Computed values

tetragonal La2VRh3As4 (lanthanum vanadium rhodium arsenide) (P-4m2) by DFT-r2SCAN => Rh 4d orbital occupancy per atom 8.3, barycentre of the filled part of the Rh 4d band referenced to the Fermi energy -2.79 eV, As 4s orbital occupancy per atom 1.5, barycentre of the filled part of the As 4s band referenced to the Fermi energy -11.71 eV, As 4p orbital occupancy per atom 3.5, barycentre of the filled part of the As 4p band referenced to the Fermi energy -3.99 eV
hexagonal K4Au6S5 (potassium gold sulfide) (P-62c) by r2SCAN+rVV10 => K 3p orbital occupancy per atom 6.0, band center ε_3p − E_VBM of occupied K states -13.31 eV, Au 5d orbital occupancy per atom 9.6, band center ε_5d − E_VBM of occupied Au states -3.09 eV, S 3p orbital occupancy per atom 4.9, band center ε_3p − E_VBM of occupied S states -2.68 eV
tetragonal Ba2Zn4In3Ge (barium zinc indium germanide) (P-4m2) by DFT-r2SCAN => In 5p orbital occupancy per atom 3.0, barycentre of the filled part of the In 5p band referenced to the Fermi energy -2.09 eV, Ge 4s orbital occupancy per atom 1.7, barycentre of the filled part of the Ge 4s band referenced to the Fermi energy -7.94 eV, Ge 4p orbital occupancy per atom 3.4, barycentre of the filled part of the Ge 4p band referenced to the Fermi energy -2.42 eV
cubic V-W-Mo compound VWMo2 (Fm-3m) by DFT-r2SCAN => V 3d orbital occupancy per atom 3.8, barycentre of the filled part of the V 3d band referenced to the Fermi energy -1.81 eV, W 5d orbital occupancy per atom 4.9, barycentre of the filled part of the W 5d band referenced to the Fermi energy -2.81 eV, Mo 4d orbital occupancy per atom 5.3, barycentre of the filled part of the Mo 4d band referenced to the Fermi energy -2.57 eV
rhombohedral Ba-Pt-Ag compound Ba12PtAg6 (R-3) by DFT-r2SCAN => Ba 5p orbital occupancy per atom 6.0, barycentre of the filled part of the Ba 5p band referenced to the Fermi energy -14.69 eV, Pt 5d orbital occupancy per atom 9.5, barycentre of the filled part of the Pt 5d band referenced to the Fermi energy -3.41 eV, Ag 4d orbital occupancy per atom 9.9, barycentre of the filled part of the Ag 4d band referenced to the Fermi energy -5.12 eV
tetragonal Ba-Pt-Ga-Al compound BaPtGaAl2 (I4mm) by DFT-r2SCAN => Ga 4p orbital occupancy per atom 2.6, barycentre of the filled part of the Ga 4p band referenced to the Fermi energy -2.30 eV, Al 3p orbital occupancy per atom 2.2, barycentre of the filled part of the Al 3p band referenced to the Fermi energy -3.24 eV
rhombohedral La-Hf-Zn compound LaHf2Zn9 (R-3m) by DFT-r2SCAN => Zn 3d orbital occupancy per atom 9.9, barycentre of the filled part of the Zn 3d band referenced to the Fermi energy -7.50 eV
monoclinic Rb2GaNp3O12 (rubidium gallium neptunium oxide) (C2/m) by r2SCAN+U => Rb 4p orbital occupancy per atom 6.0, band center ε_4p − E_VBM of occupied Rb states -9.41 eV, Ga 4s orbital occupancy per atom 0.5, band center ε_4s − E_VBM of occupied Ga states -6.98 eV, Ga 4p orbital occupancy per atom 0.7, band center ε_4p − E_VBM of occupied Ga states -4.01 eV
tetragonal Rh2IrO6 (rhodium iridium oxide) (P42/mnm) by DFT-r2SCAN => Rh 4d orbital occupancy per atom 7.0, barycentre of the filled part of the Rh 4d band referenced to the Fermi energy -3.48 eV, Ir 5d orbital occupancy per atom 6.5, barycentre of the filled part of the Ir 5d band referenced to the Fermi energy -4.30 eV, O 2p orbital occupancy per atom 4.8, barycentre of the filled part of the O 2p band referenced to the Fermi energy -4.98 eV
tetragonal Nb-Rh-Au-Zn compound NbRhAuZn (P4mm) by DFT-r2SCAN => Nb 4d orbital occupancy per atom 4.2, barycentre of the filled part of the Nb 4d band referenced to the Fermi energy -2.36 eV, Rh 4d orbital occupancy per atom 8.4, barycentre of the filled part of the Rh 4d band referenced to the Fermi energy -2.78 eV, Au 5d orbital occupancy per atom 9.7, barycentre of the filled part of the Au 5d band referenced to the Fermi energy -5.25 eV
Y2MnPt4Ga3 (P-4m2) by DFT-r2SCAN => Y 4d orbital occupancy per atom 1.9, barycentre of the filled part of the Y 4d band referenced to the Fermi energy -2.80 eV, Mn 3d orbital occupancy per atom 5.5, barycentre of the filled part of the Mn 3d band referenced to the Fermi energy -3.20 eV, Pt 5d orbital occupancy per atom 9.0, barycentre of the filled part of the Pt 5d band referenced to the Fermi energy -3.85 eV
tetragonal Tl2CuNiCl6 (thallium copper nickel chloride) (I4/mmm) by r2SCAN+U => Tl 6s orbital occupancy per atom 2.0, band center ε_6s − E_VBM of occupied Tl states -2.72 eV, Tl 6p orbital occupancy per atom 0.7, Cu 3d orbital occupancy per atom 9.4, band center ε_3d − E_VBM of occupied Cu states -3.43 eV, Ni 3d orbital occupancy per atom 8.3
orthorhombic Sr3AlGe2 (strontium aluminum germanide) (Pnma) by DFT-r2SCAN => Al 3p orbital occupancy per atom 2.4, barycentre of the filled part of the Al 3p band referenced to the Fermi energy -2.89 eV, Ge 4s orbital occupancy per atom 1.6, barycentre of the filled part of the Ge 4s band referenced to the Fermi energy -8.01 eV, Ge 4p orbital occupancy per atom 3.9, barycentre of the filled part of the Ge 4p band referenced to the Fermi energy -1.67 eV
NaBa3SbS6 (R-3c) by r2SCAN+rVV10 => Ba 5p orbital occupancy per atom 6.0, band center ε_5p − E_VBM of occupied Ba states -11.84 eV, Sb 5s orbital occupancy per atom 1.4, band center ε_5s − E_VBM of occupied Sb states -10.02 eV, Sb 5p orbital occupancy per atom 2.5, S 3p orbital occupancy per atom 5.1
monoclinic C16H13Br2NO (P21/m) by r2SCAN+rVV10 => C 2p orbital occupancy per atom 2.7, band center ε_2p − E_VBM of occupied C states -5.10 eV, H 1s orbital occupancy per atom 0.6, band center ε_1s − E_VBM of occupied H states -5.69 eV, O 2p orbital occupancy per atom 4.6, band center ε_2p − E_VBM of occupied O states -5.10 eV
tetragonal Sr-Y-Pt-Ga compound Sr2YPt4Ga3 (P-4m2) by DFT-r2SCAN => Y 4d orbital occupancy per atom 2.1, barycentre of the filled part of the Y 4d band referenced to the Fermi energy -2.85 eV, Pt 5d orbital occupancy per atom 9.1, barycentre of the filled part of the Pt 5d band referenced to the Fermi energy -3.46 eV, Ga 4s orbital occupancy per atom 1.3, barycentre of the filled part of the Ga 4s band referenced to the Fermi energy -6.74 eV
skutterudite LaPt4Ge12 by DFT-r2SCAN => La 5d orbital occupancy per atom 2.1, barycentre of the filled part of the La 5d band referenced to the Fermi energy -2.87 eV, La 4f orbital occupancy per atom 0.2, barycentre of the filled part of the La 4f band referenced to the Fermi energy -1.37 eV, Pt 5d orbital occupancy per atom 8.9, barycentre of the filled part of the Pt 5d band referenced to the Fermi energy -3.86 eV
orthorhombic Sc2ZrNiAg2Al3 (Amm2) by DFT-r2SCAN => Ag 4d orbital occupancy per atom 9.7, barycentre of the filled part of the Ag 4d band referenced to the Fermi energy -5.74 eV, Al 3p orbital occupancy per atom 2.6, barycentre of the filled part of the Al 3p band referenced to the Fermi energy -2.86 eV
tetragonal V-Fe compound VFe5 (P4/mmm) by DFT-r2SCAN => V 3d orbital occupancy per atom 3.9, barycentre of the filled part of the V 3d band referenced to the Fermi energy -2.33 eV, Fe 3d orbital occupancy per atom 6.8, barycentre of the filled part of the Fe 3d band referenced to the Fermi energy -2.46 eV
rhombohedral SrZnAsI (R-3m) by r2SCAN+rVV10 => I 5p orbital occupancy per atom 5.6, band center ε_5p − E_VBM of occupied I states -2.31 eV
Zr2Fe3Si4 (Cmce) by DFT-r2SCAN => Zr 4d orbital occupancy per atom 3.3, barycentre of the filled part of the Zr 4d band referenced to the Fermi energy -2.73 eV, Fe 3d orbital occupancy per atom 6.9, barycentre of the filled part of the Fe 3d band referenced to the Fermi energy -2.35 eV, Si 3p orbital occupancy per atom 2.9, barycentre of the filled part of the Si 3p band referenced to the Fermi energy -4.05 eV
tetragonal Rh-Zn-Ga compound Rh5Zn4Ga (P4/mmm) by DFT-r2SCAN => Ga 4p orbital occupancy per atom 2.2, barycentre of the filled part of the Ga 4p band referenced to the Fermi energy -4.13 eV
Fr3PtH5 (P4/mbm) by r2SCAN+rVV10 => Pt 5d orbital occupancy per atom 9.1, band center ε_5d − E_VBM of occupied Pt states -2.07 eV, H 1s orbital occupancy per atom 1.4, band center ε_1s − E_VBM of occupied H states -2.74 eV
monoclinic NbTe3 (niobium telluride) (P21/m) by r2SCAN+rVV10 => Nb 4d orbital occupancy per atom 4.3, barycentre of the filled part of the Nb 4d band referenced to the Fermi energy -3.03 eV, Te 5s orbital occupancy per atom 1.8, barycentre of the filled part of the Te 5s band referenced to the Fermi energy -11.85 eV, Te 5p orbital occupancy per atom 4.1, barycentre of the filled part of the Te 5p band referenced to the Fermi energy -3.59 eV